Calculations on ZrZn₂Ga (P6₃/mmc) (on the lattice of ZrCu2Ga) with DFT-PBEsol yield a density of states within about 0.2 eV of the Fermi level of 0.506 states/eV per atom.
With r²SCAN+rVV10, we obtain for MgHg₂Te₃ (P3̄m1) (on the lattice of CdHg2Te3) a density of states within about 0.2 eV of the Fermi level of 0.509 states/eV per atom.
With DFT-PBEsol, we obtain for V₂Ir₃ (Immm) (at 12 GPa) a density of states within about 0.2 eV of the Fermi level of 0.947 states/eV per atom.
With DFT-r2SCAN, we obtain for ZrTi₂Si₂ (P4/mbm) (-3% uniaxial strain along [001], other dimensions held) a density of states within about 0.2 eV of the Fermi level of 0.719 states/eV per atom, an energy relative to the unstrained cell of 9.522 meV/atom and a uniaxial stress, positive in tension of -6.297 GPa.
Calculations on Lu6In2N (Fm-3m) (on the lattice of Sc6In2N) with TM yield a density of states within about 0.2 eV of the Fermi level of 0.741 states/eV per atom.
Calculations on IrAgCu2 (P4/mmm) (at 10 GPa) with DFT-r2SCAN yield a density of states within about 0.2 eV of the Fermi level of 0.832 states/eV per atom and a mean Fermi velocity of 3.742 10⁵ m/s.
Calculations on Ca₂LaO₂ (R3̄m) with r²SCAN+rVV10 yield a density of states within about 0.2 eV of the Fermi level of 0.390 states/eV per atom.
With PBEsol+SOC, we obtain for PuPt₂ (Fd3̄m) a density of states within about 0.2 eV of the Fermi level of 2.255 states/eV per atom, a largest spin moment on one atom of 4.680 μB and a largest orbital moment on one atom, in size of 2.574 μB.
With DFT-PBEsol, we obtain for Mn₃Ge (P6₃/mmc) a density of states within about 0.2 eV of the Fermi level of 1.284 states/eV per atom, a spin polarisation near the Fermi level of 51.68 % and a largest spin moment on one atom of 1.461 μB. Experimentally, it has an ordered moment of 2 μB (hexagonal, for Mn, neutron diffraction).
Calculations on the (100) surface of ZrTe2 (C2/m) (9.5 Å film) with DFT-PBEsol yield a density of states within about 0.2 eV of the Fermi level of 0.431 states/eV per atom.
With DFT-PBEsol, we obtain for the (101) surface of Ni5CuAl4 (P4/mmm) (11.3 Å film) a density of states within about 0.2 eV of the Fermi level of 0.535 states/eV per atom.
Calculations on Cd3STe2 (P-3m1) with vdW-DF-cx yield a density of states within about 0.2 eV of the Fermi level of 0.328 states/eV per atom.
With DFT-r2SCAN, we obtain for PdNi₃Si₄ (Amm2) (-1% biaxial strain in the (100) plane) a density of states within about 0.2 eV of the Fermi level of 0.250 states/eV per atom, an energy relative to the unstrained cell of 1.907 meV/atom and a mean in-plane stress, positive in tension of -2.555 GPa.
With WC, we obtain for Ni₇Mg (Fm3̄m) (+1% biaxial strain in the (001) plane) a density of states within about 0.2 eV of the Fermi level of 1.243 states/eV per atom, a spin polarisation near the Fermi level of -65.44 % and a largest spin moment on one atom of 0.516 μB.
With DFT-PBEsol, we obtain for TaNi2Cu (Pmmm) a density of states within about 0.2 eV of the Fermi level of 0.732 states/eV per atom, a mean Fermi velocity of 3.518 10⁵ m/s, a shear modulus (Hill average) of 62.95 GPa, a Young's modulus (Hill average) of 172.1 GPa, a Poisson's ratio (Hill average) of 0.367 and a longitudinal speed of sound in a polycrystal of 4.968 km/s.
Calculations on MnAuLi (I4mm) (on the lattice of MnAuAg) with rSCAN yield a density of states within about 0.2 eV of the Fermi level of 0.342 states/eV per atom, a mean Fermi velocity of 6.807 10⁵ m/s, a spin polarisation near the Fermi level of -18.29 % and a largest spin moment on one atom of 4.057 μB.